Computed values

[r²SCAN shifted to the HSE06 gap] MgP2 (space group P43212): refractive index n (λ → ∞) = 2.62, high-frequency dielectric constant = 6.86, 589 nm refractive index = 2.91, long-wavelength refractive-index anisotropy = 0.116, birefringence (λ = 589 nm) = 0.206, direct absorption onset at α = 1 μm⁻¹ = 2.34 eV
[r²SCAN shifted to the HSE06 gap] Rb3Fr2IO6 (space group C2/m): refractive index n (λ → ∞) = 1.78, high-frequency dielectric constant = 3.16, 589 nm refractive index = 1.81, long-wavelength refractive-index anisotropy = 0.023, birefringence (λ = 589 nm) = 0.028, Abbe number = 33
[r²SCAN+rVV10 shifted to the HSE06 gap] C5H7ClNO4PZn (space group P21/c): refractive index n (λ → ∞) = 1.68, high-frequency dielectric constant = 2.82, 589 nm refractive index = 1.71, long-wavelength refractive-index anisotropy = 0.182, birefringence (λ = 589 nm) = 0.196, Abbe number = 35
[r²SCAN+rVV10 shifted to the HSE06 gap] Ce2CaRb2Se6 (space group C2/m): refractive index n (λ → ∞) = 2.34, high-frequency dielectric constant = 5.48, 589 nm refractive index = 2.82, long-wavelength refractive-index anisotropy = 0.260, birefringence (λ = 589 nm) = 0.633, direct absorption onset at α = 1 μm⁻¹ = 2.19 eV
[r²SCAN shifted to the HSE06 gap + spin-orbit coupling] ZrInCuTe3 (space group P21/m): refractive index n (λ → ∞) = 4.41, high-frequency dielectric constant = 19.4, 589 nm refractive index = 4.21, long-wavelength refractive-index anisotropy = 0.897, birefringence (λ = 589 nm) = 0.300, direct absorption onset at α = 1 μm⁻¹ = 0.41 eV
[r²SCAN+rVV10 shifted to the HSE06 gap] C26H36MnN2O14 (space group P-1): refractive index n (λ → ∞) = 1.66, high-frequency dielectric constant = 2.77, 589 nm refractive index = 1.69, long-wavelength refractive-index anisotropy = 0.306, birefringence (λ = 589 nm) = 0.336, Abbe number = 36
[r²SCAN+rVV10 shifted to the HSE06 gap] C11H19NO6 (space group P-1): refractive index n (λ → ∞) = 1.59, high-frequency dielectric constant = 2.53, 589 nm refractive index = 1.60, long-wavelength refractive-index anisotropy = 0.069, birefringence (λ = 589 nm) = 0.072, Abbe number = 67
[r²SCAN shifted to the HSE06 gap] AgOF (space group P-1): refractive index n (λ → ∞) = 2.07, high-frequency dielectric constant = 4.27, 589 nm refractive index = 2.68, long-wavelength refractive-index anisotropy = 0.739, birefringence (λ = 589 nm) = 1.605, direct absorption onset at α = 1 μm⁻¹ = 2.10 eV
[r²SCAN shifted to the HSE06 gap] Cu2AcLa3O8 (space group P4mm): refractive index n (λ → ∞) = 2.28, high-frequency dielectric constant = 5.22, 589 nm refractive index = 2.52, long-wavelength refractive-index anisotropy = 0.428, birefringence (λ = 589 nm) = 0.693, direct absorption onset at α = 1 μm⁻¹ = 2.65 eV
[r²SCAN+rVV10 shifted to the HSE06 gap] PbTl2Te2 (space group R-3m): refractive index n (λ → ∞) = 4.38, high-frequency dielectric constant = 19.2, 589 nm refractive index = 7.29, long-wavelength refractive-index anisotropy = 0.148, birefringence (λ = 589 nm) = 0.551, direct absorption onset at α = 1 μm⁻¹ = 1.43 eV
[r²SCAN shifted to the HSE06 gap + spin-orbit coupling] CdPbLi2Br6 (space group R3): refractive index n (λ → ∞) = 2.06, high-frequency dielectric constant = 4.26, 589 nm refractive index = 2.16, long-wavelength refractive-index anisotropy = 0.035, birefringence (λ = 589 nm) = 0.041, Abbe number = 15
[r²SCAN+rVV10 shifted to the HSE06 gap] NpSnCl5 (space group P21/m): refractive index n (λ → ∞) = 2.00, high-frequency dielectric constant = 4.00, 589 nm refractive index = 2.06, long-wavelength refractive-index anisotropy = 0.089, birefringence (λ = 589 nm) = 0.108, Abbe number = 20
[r²SCAN+rVV10 shifted to the HSE06 gap] C5H9BCl3CuNO3 (space group Cc): refractive index n (λ → ∞) = 1.71, high-frequency dielectric constant = 2.94, 589 nm refractive index = 1.75, long-wavelength refractive-index anisotropy = 0.135, birefringence (λ = 589 nm) = 0.145, Abbe number = 30
[r²SCAN shifted to the HSE06 gap] TlPuO6Se (space group P1): refractive index n (λ → ∞) = 2.07, high-frequency dielectric constant = 4.27, 589 nm refractive index = 2.23, long-wavelength refractive-index anisotropy = 0.359, birefringence (λ = 589 nm) = 0.539, direct absorption onset at α = 1 μm⁻¹ = 2.53 eV
[r²SCAN+U shifted to the HSE06 gap] FeMnLaSrO6 (space group Cm): refractive index n (λ → ∞) = 2.44, high-frequency dielectric constant = 5.95, 589 nm refractive index = 2.64, long-wavelength refractive-index anisotropy = 0.023, birefringence (λ = 589 nm) = 0.029, direct absorption onset at α = 1 μm⁻¹ = 3.19 eV
[r²SCAN shifted to the HSE06 gap] TiCdNa2O4 (space group I-4): refractive index n (λ → ∞) = 1.77, high-frequency dielectric constant = 3.14, 589 nm refractive index = 1.81, long-wavelength refractive-index anisotropy = 0.017, birefringence (λ = 589 nm) = 0.019, Abbe number = 32
[r²SCAN shifted to the HSE06 gap] Li3AgPu2S6 (space group C2/m): refractive index n (λ → ∞) = 2.89, high-frequency dielectric constant = 8.33, 589 nm refractive index = 2.51, long-wavelength refractive-index anisotropy = 0.489, birefringence (λ = 589 nm) = 0.360, direct absorption onset at α = 1 μm⁻¹ = 1.35 eV
[r²SCAN shifted to the HSE06 gap] ZnLa2O4 (space group Pnma): refractive index n (λ → ∞) = 1.91, high-frequency dielectric constant = 3.67, 589 nm refractive index = 1.95, long-wavelength refractive-index anisotropy = 0.021, birefringence (λ = 589 nm) = 0.021, Abbe number = 34
[r²SCAN+rVV10 shifted to the HSE06 gap] C7H9FO3 (space group P212121): refractive index n (λ → ∞) = 1.62, high-frequency dielectric constant = 2.63, 589 nm refractive index = 1.65, long-wavelength refractive-index anisotropy = 0.229, birefringence (λ = 589 nm) = 0.269, Abbe number = 30
[r²SCAN+rVV10 shifted to the HSE06 gap] C24H16Cl2Cu2N2O2 (space group P-1): refractive index n (λ → ∞) = 2.04, high-frequency dielectric constant = 4.18, 589 nm refractive index = 2.37, long-wavelength refractive-index anisotropy = 0.719, birefringence (λ = 589 nm) = 1.250, direct absorption onset at α = 1 μm⁻¹ = 2.23 eV
[r²SCAN shifted to the HSE06 gap] BaRh2Se4O12 (space group P2/c): refractive index n (λ → ∞) = 2.07, high-frequency dielectric constant = 4.29, 589 nm refractive index = 2.14, long-wavelength refractive-index anisotropy = 0.104, birefringence (λ = 589 nm) = 0.109, Abbe number = 19
[r²SCAN+U shifted to the HSE06 gap] MgTi3O6 (space group R-3): refractive index n (λ → ∞) = 2.68, high-frequency dielectric constant = 7.19, long-wavelength refractive-index anisotropy = 0.971, birefringence (λ = 589 nm) = 0.760, direct absorption onset at α = 1 μm⁻¹ = 1.72 eV, theoretical absorption edge offset above Eg = 0.04 eV
[r²SCAN+rVV10 shifted to the HSE06 gap] SnPbK2Te4 (space group I-42m): refractive index n (λ → ∞) = 2.96, high-frequency dielectric constant = 8.75, 589 nm refractive index = 3.61, long-wavelength refractive-index anisotropy = 0.496, birefringence (λ = 589 nm) = 0.533, direct absorption onset at α = 1 μm⁻¹ = 1.89 eV
[r²SCAN+U shifted to the HSE06 gap] RhNiF6 (space group R-3): refractive index n (λ → ∞) = 1.86, high-frequency dielectric constant = 3.46, 589 nm refractive index = 2.08, long-wavelength refractive-index anisotropy = 0.050, birefringence (λ = 589 nm) = 0.157, direct absorption onset at α = 1 μm⁻¹ = 2.21 eV